## Nb2MoSn (No. 131)
DFT-r2SCAN results
Drude plasma frequency: 2.3 eV
v_F,rms: 0.28 ×10⁶ m/s
spin-summed Fermi-level DOS: 0.48 per eV per atom
electron–phonon coupling constant λ: 0.61
λ_tr: 0.61
λ_tr-weighted median phonon energy: 21 meV

## Co5Ni (No. 189)
DFT-PBEsol results
majority-spin plasma energy: 4.7 eV
majority-spin density of states at the Fermi level: 0.15 per eV per atom
electron-phonon coupling strength in the majority-spin channel: 0.061
electron–phonon transport coupling constant λ_tr for majority-spin carriers: 0.058
ħω_p (minority spin): 3.0 eV
minority-spin DOS at E_F: 0.78 per eV per atom

## titanium silicon carbide (No. 194)
DFT-r2SCAN results
Drude plasma frequency: 4.3 eV
v_F,rms: 0.48 ×10⁶ m/s
spin-summed Fermi-level DOS: 0.37 per eV per atom
electron–phonon coupling constant λ: 0.39
λ_tr: 0.41
λ_tr-weighted median phonon energy: 34 meV

## ScNiSi (Pnma)
DFT-r2SCAN results
Drude plasma frequency: 3.4 eV
v_F,rms: 0.39 ×10⁶ m/s
spin-summed Fermi-level DOS: 0.43 per eV per atom
electron–phonon coupling constant λ: 0.36
λ_tr: 0.38
λ_tr-weighted median phonon energy: 20 meV